| Crystal | Symmetry | System | Functional | Remark | Result | experiment |
|---|---|---|---|---|---|---|
| K2AcRhO5 | Immm, orthorhombic | - | r2SCAN meta-GGA | - | density of states at the Fermi level with spin-orbit coupling 0.14 per eV per atom | - |
| glassy silicon strontium potassium oxide (Si0.63Sr0.21K0.16O1.55) | - | - | r2SCAN+rVV10 | a learned potential made the glass; this method failed its lab check; its conductivities tend to be low | Allen–Feldman (AF) thermal conductivity at T = 300 K 0.642 W/(m·K); 300 K thermal diffusivity 0.357 mm²/s | - |
| TaOsIr | I41/amd | - | r2SCAN meta-GGA | - | bulk modulus B 326 GPa | - |
| TlGaI4 | P21/c, monoclinic | - | HSE06 hybrid DFT | - | theoretical energy gap 3.42 eV | - |
| La2Ni | C2/m, monoclinic | - | the RPA on formation and cohesion (on r2SCAN's orbitals) | - | compound formation energy from RPA total energies -0.14 eV/atom | - |
| NaGe | C2/c | - | r2SCAN meta-GGA | - | distance to the convex hull 0.0 meV atom⁻¹; cohesive energy per atom 2.69 eV/atom; D_calc 3.22 g/cm³ | NaGe (monoclinic, P21/c): density = 3.09 g/cm³ |
| Pb3BiAuS5 | Cm, monoclinic | start: r²SCAN, carriers: electrons | G0W0 from r2SCAN, with spin-orbit coupling where it matters, averaged at 300 K, over all directions | - | mean effective mass of conduction electrons from one-shot GW 0.37 m₀ | - |
| ThOS | P4/nmm, tetragonal | - | HSE06 + spin-orbit coupling | - | thermopower S (undoped, T = 900 K) -316 μV K⁻¹ | - |
| Cu2ZnAlS4 | I-42m | - | r2SCAN meta-GGA | metallic, and in good metals electrons carry most of the heat | ratio of bulk modulus to shear modulus 2.78; longitudinal acoustic velocity 5.63 km/s; transverse sound velocity 2.78 km/s; mean sound velocity vm 3.12 km/s; Debye temperature 351 K; κ_min 0.89 W/(m·K) | - |
| RbIn3Cr2O8(OH)6 | R-3m, rhombohedral | - | r2SCAN meta-GGA | - | r.m.s. amplitude of thermal vibration of O along the c-axis at T = 298 K 0.120 Å; u_rms,⊥c(O, 298 K) 0.124 Å; r.m.s. amplitude of thermal vibration of H along the c-axis at T = 298 K 0.203 Å; u_rms,⊥c(H, 298 K) 0.153 Å | - |
| alpha-SnWO4 | - | - | r2SCAN + spin-orbit coupling | - | bandgap (r2SCAN, SOC included) 1.47 eV | band gap = 1.7 eV (α (orthorhombic), indirect, approximate) |
| glassy Al3NO3 | - | C substituting for O (C_O) | HSE06 hybrid DFT | this method failed its lab check in oxides; a learned potential made the glass | standard deviation of the (0/-2) charge transition level above the VBM across sites 0.50 eV; standard deviation of the (+2/-1) charge transition level above the VBM across sites 0.32 eV | - |
| Zn2MnPN4 | I-42m | - | r2SCAN meta-GGA | - | valence-band hole effective mass within the ab plane 0.49 m₀; hole eff. mass (c direction) 1.1 m₀ | - |
| As2Te2S | P-1 | at 600 K | r2SCAN+rVV10 | - | frequency at 50% cumulative lattice thermal conductivity 23 cm^-1; frequency at 90% cumulative lattice thermal conductivity 68 cm^-1 | - |
| glassy HfLaON (28.2 at.% Hf, 12.1 at.% La, 29.8 at.% O and 29.8 at.% N) | - | - | r2SCAN+rVV10 | a learned potential made the glass; this method failed its lab check; its conductivities tend to be low | thermal conductivity (Allen-Feldman, 100 K) 0.412 W/(m·K); thermal conductivity (Allen-Feldman, 150 K) 0.543 W/(m·K); thermal conductivity (Allen-Feldman, 200 K) 0.640 W/(m·K); thermal conductivity (Allen-Feldman, 250 K) 0.709 W/(m·K); thermal conductivity (Allen-Feldman, 400 K) 0.819 W/(m·K); thermal conductivity (Allen-Feldman, 500 K) 0.852 W/(m·K) | - |
| V2CrRh | P4/mmm | - | r2SCAN + spin-orbit coupling | - | orbital contribution to the V magnetic moment with spins oriented along the c axis -0.016 Bohr magnetons; orbital contribution to the Rh magnetic moment with spins oriented along the c axis -0.013 Bohr magnetons; orbital moment per V atom (M ∥ a) -0.017 Bohr magnetons; orbital moment per Rh atom (M ∥ a) -0.016 Bohr magnetons | - |
| La3Cu3As4 | I-43d | - | r2SCAN + spin-orbit coupling | - | bandgap (r2SCAN, SOC included) 0.67 eV | - |
| BiSc3O6 | P21/m, monoclinic | - | r2SCAN+rVV10 | - | formation energy per atom -3.19 eV/atom | - |
| HgTe4 | P3121, trigonal | - | HSE06 hybrid DFT | - | theoretical min. direct gap 1.30 eV | - |
| SrAgScTe3 | P21/m, monoclinic | holes | HSE06 + spin-orbit coupling | - | S (300 K, doping 1e+18 cm⁻³) 393 μV K⁻¹; S (300 K, doping 1e+19 cm⁻³) 206 μV K⁻¹; S (300 K, doping 1e+20 cm⁻³) 78 μV K⁻¹; S (300 K, doping 1e+21 cm⁻³) 26 μV K⁻¹ | - |
| Y2HfIr3 | P4/mmm | - | r2SCAN meta-GGA | metallic, and in good metals electrons carry most of the heat | ratio of bulk modulus to shear modulus 2.87; longitudinal acoustic velocity 4.14 km/s; transverse sound velocity 2.02 km/s; mean sound velocity vm 2.27 km/s; Debye temperature 252 K; κ_min 0.64 W/(m·K) | - |
| Ti3Nb2C4 (001) | C2/m, monoclinic | 13.1 Å thick film | DFT-LDA | - | electronic density of states near the Fermi level (within about 0.2 eV) 0.557 states/eV per atom | - |
| La2WO6 | P212121, orthorhombic | for T = 300 K | r2SCAN meta-GGA | - | heat-carrier mean free path (median) 36 nm; median heat-carrier speed 2.3 km/s; median lifetime of heat-carrying phonons 14 ps | - |
| W3Ta7 | C2/m, monoclinic | in the Nb3Ta7 lattice | BEEF-vdW | - | electronic density of states near the Fermi level (within about 0.2 eV) 1.041 states/eV per atom | - |
| CaAg2Au2 | I4/mmm, tetragonal | - | r2SCAN meta-GGA | - | bulk modulus B 80 GPa | - |
| C21H21ClO3Sn | R3, rhombohedral | - | r2SCAN+rVV10 | - | ⟨q_Bader⟩(Sn) 1.71 e; ⟨q_Bader⟩(H) 0.06 e; ⟨q_Bader⟩(C) 0.05 e; ⟨q_Bader⟩(O) -1.16 e; ⟨q_Bader⟩(Cl) -0.63 e | - |
| La(SeO3)2 | C2/c, monoclinic | - | r2SCAN meta-GGA | - | lanthanum 5d occupation number per atom 1.0; mean energy of the filled lanthanum 5d states measured from the Fermi level -3.43 eV; lanthanum 4f occupation number per atom 0.2; mean energy of the filled lanthanum 4f states measured from the Fermi level -2.21 eV; selenium 4p occupation number per atom 2.0; mean energy of the filled selenium 4p states measured from the Fermi level -4.98 eV | - |
| chalcopyrite BeSiAs2 | I-42d | - | r2SCAN meta-GGA | - | distance between the nearest beryllium and arsenic atoms 2.26 Å; distance between the nearest silicon and arsenic atoms 2.36 Å | - |
| SrPdO3 | P6322, hexagonal | - | SevenNet-0 (machine-learned potential) | - | bulk modulus B 82 GPa | - |
| CdO | R3m, rhombohedral | - | r2SCAN meta-GGA | - | average phonon frequency of the Cd atoms 119 cm^-1; average phonon frequency of the O atoms 389 cm^-1 | - |
| Ti3Sn gate electrode on a-SiO2 | - | - | r2SCAN with HSE06 band edges | a learned potential made the glass; doubtful | p-type Schottky barrier 5.13 eV | - |
| In3GaO6 | R-3, rhombohedral | self-localized electron | r2SCAN meta-GGA | no self-trapped carrier was found | trapping energy E_trap 0.00 eV | - |